Simulation summary

amorphous Si4O5N2, Te on Si's site, mean over sites; DFT-HSE06 (remark: this method missed its lab check in oxides; a learned potential made the glass; HSE06 spreads holes too much in silica; only 3 of 6 sites gave a value); vertical level above valence band (charge +1 to 0): 1.81 eV; vertical level below conduction band (charge +1 to 0): 3.85 eV
amorphous ZrO2, Pt on Zr's site, mean over sites; DFT-HSE06 (remark: this method missed its lab check; a learned potential made the glass; only 1 of 6 sites gave a value); vertical level above valence band (charge -2 to -3): 5.56 eV; vertical level below conduction band (charge -2 to -3): -0.42 eV